| Formula | Symmetry | Theory | Electron mass (in the ab plane) [m_e] | Electron mass (along c) [m_e] |
|---|---|---|---|---|
| Li$_3$ScSe$_3$ | R$\bar{3}$, #148 | DFT (r2SCAN) | 1.9 | 3.3 |